tetragonal ReAlGe in I4mm, no. 107 by r²SCAN shifted to the HSE06 gap + SOC -> calculated onset above band gap 0.44 eV, onset of direct absorption at 10 per μm 1.98 eV, direct absorption at 589 nm 11 per μm, efficiency of an ideal solar cell 0.5 μm thick by direct absorption 9.8 %
MgPtIrO6 in P-31c by r²SCAN shifted to the HSE06 gap -> calculated onset above band gap 0.04 eV, onset of direct absorption at 10 per μm 1.37 eV, direct absorption at 589 nm 46 per μm, efficiency of an ideal solar cell 0.5 μm thick by direct absorption 31.5 %
monoclinic Sr2La3NpN6 in C2/m, no. 12 by r²SCAN shifted to the HSE06 gap -> calculated onset above band gap 0.00 eV, onset of direct absorption at 10 per μm 1.45 eV, direct absorption at 589 nm 4.4 per μm, efficiency of an ideal solar cell 0.5 μm thick by direct absorption 33.3 %
monoclinic RbCeBr5 in C2/c, no. 15 by r²SCAN+rVV10 shifted to the HSE06 gap -> calculated onset above band gap 0.05 eV, onset of direct absorption at 10 per μm 2.56 eV, direct absorption at 589 nm 0.00 per μm, efficiency of an ideal solar cell 0.5 μm thick by direct absorption 15.3 %
monoclinic PmBiO4 in C2/c, no. 15 by r²SCAN shifted to the HSE06 gap (remark: 4f levels left out) -> calculated onset above band gap 0.16 eV, onset of direct absorption at 10 per μm 3.12 eV, direct absorption at 589 nm 0.00 per μm, efficiency of an ideal solar cell 0.5 μm thick by direct absorption 12.8 %
trigonal KAgPuCl6 in P-31c, no. 163 by r²SCAN+rVV10 shifted to the HSE06 gap -> calculated onset above band gap 0.00 eV, onset of direct absorption at 10 per μm 4.05 eV, direct absorption at 589 nm 6.7 per μm, efficiency of an ideal solar cell 0.5 μm thick by direct absorption 19.3 %
triclinic Ni2CoMn3(PO4)6 in P1, no. 1 by r²SCAN+U shifted to the HSE06 gap -> calculated onset above band gap 0.08 eV, onset of direct absorption at 10 per μm 2.59 eV, direct absorption at 589 nm 0.00 per μm, efficiency of an ideal solar cell 0.5 μm thick by direct absorption 17.8 %
rhombohedral Li3Sc3HfS8 in R-3m, no. 166 by r²SCAN shifted to the HSE06 gap -> calculated onset above band gap 0.93 eV, onset of direct absorption at 10 per μm 3.38 eV, direct absorption at 589 nm 0.00 per μm, efficiency of an ideal solar cell 0.5 μm thick by direct absorption 5.8 %
trigonal AgPbBiCl6 in P-31c, no. 163 by r²SCAN shifted to the HSE06 gap + SOC -> calculated onset above band gap 0.18 eV, onset of direct absorption at 10 per μm 2.93 eV, direct absorption at 589 nm 0.00 per μm, efficiency of an ideal solar cell 0.5 μm thick by direct absorption 8.8 %
monoclinic Ca3CuIrO6 in C2/c, no. 15 by r²SCAN shifted to the HSE06 gap -> calculated onset above band gap 0.02 eV, onset of direct absorption at 10 per μm 1.75 eV, direct absorption at 589 nm 25 per μm, efficiency of an ideal solar cell 0.5 μm thick by direct absorption 29.9 %
monoclinic CaP2 in P2_1/c, no. 14 by r²SCAN shifted to the HSE06 gap -> calculated onset above band gap 0.48 eV, onset of direct absorption at 10 per μm 2.32 eV, direct absorption at 589 nm 2.2 per μm, efficiency of an ideal solar cell 0.5 μm thick by direct absorption 16.9 %
rhombohedral Rb4ScPu3Se8 in R-3m, no. 166 by r²SCAN+rVV10 shifted to the HSE06 gap -> calculated onset above band gap 0.00 eV, onset of direct absorption at 10 per μm 2.89 eV, direct absorption at 589 nm 0.00 per μm, efficiency of an ideal solar cell 0.5 μm thick by direct absorption 19.4 %
U2I6Br in P1 by r²SCAN+U shifted to the HSE06 gap -> calculated onset above band gap 0.05 eV, onset of direct absorption at 10 per μm 0.82 eV, direct absorption at 589 nm 2.3 per μm, efficiency of an ideal solar cell 0.5 μm thick by direct absorption 13.3 %
CsAuPuSe3 in Cmcm by r²SCAN+rVV10 shifted to the HSE06 gap -> calculated onset above band gap 0.40 eV, onset of direct absorption at 10 per μm 1.40 eV, efficiency of an ideal solar cell 0.5 μm thick by direct absorption 13.2 %
CsTaPS6 in P21/c by r²SCAN+rVV10 shifted to the HSE06 gap -> calculated onset above band gap 0.10 eV, onset of direct absorption at 10 per μm 2.80 eV, direct absorption at 589 nm 0.00 per μm, efficiency of an ideal solar cell 0.5 μm thick by direct absorption 9.7 %
monoclinic TcSe3O4 in Pm, no. 6 by r²SCAN+rVV10 shifted to the HSE06 gap -> calculated onset above band gap 0.12 eV, direct absorption at 589 nm 7.1 per μm, efficiency of an ideal solar cell 0.5 μm thick by direct absorption 14.8 %
orthorhombic KFe2Se3 in Cmcm, no. 63 by r²SCAN shifted to the HSE06 gap -> calculated onset above band gap 0.23 eV, onset of direct absorption at 10 per μm 2.34 eV, direct absorption at 589 nm 0.00 per μm, efficiency of an ideal solar cell 0.5 μm thick by direct absorption 16.3 %
K3CuMg2Cl9 in C2/m by r²SCAN shifted to the HSE06 gap -> calculated onset above band gap 0.66 eV, onset of direct absorption at 10 per μm 3.09 eV, direct absorption at 589 nm 0.00 per μm, efficiency of an ideal solar cell 0.5 μm thick by direct absorption 5.6 %
monoclinic SrIn2NpBr8 in P2/m, no. 10 by r²SCAN+rVV10 shifted to the HSE06 gap -> calculated onset above band gap 0.03 eV, onset of direct absorption at 10 per μm 1.49 eV, direct absorption at 589 nm 0.83 per μm, efficiency of an ideal solar cell 0.5 μm thick by direct absorption 28.0 %
hexagonal Cs3AuO in P6_3/mmc, no. 194 by r²SCAN+rVV10 shifted to the HSE06 gap -> calculated onset above band gap 0.12 eV, onset of direct absorption at 10 per μm 2.79 eV, direct absorption at 589 nm 0.00 per μm, efficiency of an ideal solar cell 0.5 μm thick by direct absorption 11.3 %
Tc2SeS3 in P-1 by r²SCAN+rVV10 shifted to the HSE06 gap -> calculated onset above band gap 0.11 eV, onset of direct absorption at 10 per μm 1.96 eV, direct absorption at 589 nm 23 per μm, efficiency of an ideal solar cell 0.5 μm thick by direct absorption 29.7 %
tetragonal K7O2I2Br in I4/mmm, no. 139 by r²SCAN+rVV10 shifted to the HSE06 gap -> calculated onset above band gap 0.16 eV, onset of direct absorption at 10 per μm 5.16 eV, direct absorption at 589 nm 0.00 per μm, efficiency of an ideal solar cell 0.5 μm thick by direct absorption 10.7 %
BaSrMnSe3 in Pnma by r²SCAN+rVV10 shifted to the HSE06 gap -> calculated onset above band gap 0.49 eV, onset of direct absorption at 10 per μm 3.47 eV, direct absorption at 589 nm 0.00 per μm, efficiency of an ideal solar cell 0.5 μm thick by direct absorption 4.2 %
monoclinic Rb2Hg(HF2)F4 in C2/m, no. 12 by r²SCAN shifted to the HSE06 gap -> calculated onset above band gap 0.03 eV, onset of direct absorption at 10 per μm 3.85 eV, direct absorption at 589 nm 0.00 per μm, efficiency of an ideal solar cell 0.5 μm thick by direct absorption 3.0 %
monoclinic Ag2Cr2SbS6 in C2/m, no. 12 by r²SCAN shifted to the HSE06 gap -> calculated onset above band gap 0.28 eV, onset of direct absorption at 10 per μm 2.13 eV, direct absorption at 589 nm 6.1 per μm, efficiency of an ideal solar cell 0.5 μm thick by direct absorption 13.5 %
Cs2PbCd2Te4 in C2/m by r²SCAN shifted to the HSE06 gap + SOC -> calculated onset above band gap 0.24 eV, onset of direct absorption at 10 per μm 2.51 eV, direct absorption at 589 nm 2.9 per μm, efficiency of an ideal solar cell 0.5 μm thick by direct absorption 21.4 %
Tl2MgGeSe4 in I-42m by r²SCAN+rVV10 shifted to the HSE06 gap -> calculated onset above band gap 1.05 eV, onset of direct absorption at 10 per μm 2.60 eV, direct absorption at 589 nm 1.2 per μm, efficiency of an ideal solar cell 0.5 μm thick by direct absorption 10.4 %
YPuNBr3 in C2/m by r²SCAN+rVV10 shifted to the HSE06 gap -> calculated onset above band gap 0.32 eV, onset of direct absorption at 10 per μm 3.57 eV, direct absorption at 589 nm 0.00 per μm, efficiency of an ideal solar cell 0.5 μm thick by direct absorption 11.7 %
trigonal SnSb2O6 in P-31m, no. 162 by r²SCAN shifted to the HSE06 gap -> calculated onset above band gap 0.45 eV, onset of direct absorption at 10 per μm 3.59 eV, direct absorption at 589 nm 0.00 per μm, efficiency of an ideal solar cell 0.5 μm thick by direct absorption 6.6 %
monoclinic K2YPuTe4 in P2/m, no. 10 by r²SCAN+rVV10 shifted to the HSE06 gap -> calculated onset above band gap 0.52 eV, onset of direct absorption at 10 per μm 2.84 eV, direct absorption at 589 nm 0.41 per μm, efficiency of an ideal solar cell 0.5 μm thick by direct absorption 13.5 %
rhombohedral ThOI in R-3m, no. 166 by r²SCAN+rVV10 shifted to the HSE06 gap -> calculated onset above band gap 0.29 eV, onset of direct absorption at 10 per μm 1.31 eV, efficiency of an ideal solar cell 0.5 μm thick by direct absorption 23.0 %
InAlN2 in Pmc21 by r²SCAN shifted to the HSE06 gap -> calculated onset above band gap 0.07 eV, onset of direct absorption at 10 per μm 3.62 eV, direct absorption at 589 nm 0.00 per μm, efficiency of an ideal solar cell 0.5 μm thick by direct absorption 10.4 %